Computed values

[r²SCAN] CaPdSe2O6 (space group C2/c): unit cell volume = 589.8 Å³, number of atoms in the cell = 40
[PET-OMat-S (machine-learned potential)] lutetium scandium nitride (LuSc2N3) (space group P-3m1): unit cell volume (Z = 1) = 73.00 Å³
[r²SCAN] C2CaN2Se2 (space group C2/c): unit cell volume (28 atoms) = 529.6 Å³, volume per atom = 18.92 Å³
[GGA-PBEsol] S3Se2Te2Zn7 (space group Imm2): unit cell volume = 627.7 Å³, number of formula units Z = 2, volume per atom = 22.42 Å³
[r²SCAN] zirconium selenide (Zr5Se4) (space group I4/m): cell volume (Z = 2) = 400.3 Å³
[r²SCAN] Cu3Sn (space group P63/mmc): volume of the conventional unit cell (Z = 2) = 112.7 Å³
[MS1] MgLa2SiO6 (space group C2/m): volume of the unit cell = 222.7 Å³, number of formula units Z = 2
[r²SCAN] yttrium zirconium oxide (Y2ZrO5) (space group C2/c): unit cell volume = 437.4 Å³, number of atoms in the cell = 32, volume per atom = 13.67 Å³
[GGA-PBEsol] VFeCoGa intermetallic (space group F-43m): unit-cell volume (Z = 4) = 181.7 Å³
[r2SCAN+D3] η-AuSn4 (space group Ccce): cell volume V = 499.2 Å³, number of atoms in the cell = 20
[r2SCAN+rVV10] TiPtGa (space group P63/mmc): unit cell volume (Z = 2) = 90.66 Å³, volume per atom = 15.11 Å³
[SevenNet-0+D3(BJ) (machine-learned potential)] MgCdHgO3 (space group Cm): unit cell volume = 367.6 Å³, number of formula units Z = 4
[r²SCAN] Rb2SrBeH6 (space group Fm-3m): volume of the unit cell = 579.6 Å³, number of formula units Z = 4
[MS2] TaRuAl intermetallic (space group I4mm): cell volume V (Z = 2) = 90.43 Å³, volume per atom = 15.07 Å³
[rev-vdW-DF2] GeS2Zn (space group P4mm): volume of the conventional unit cell (Z = 1) = 83.63 Å³, volume per atom = 20.91 Å³
[r²SCAN] AgAlS2 (space group P3m1): cell volume (Z = 1) = 73.17 Å³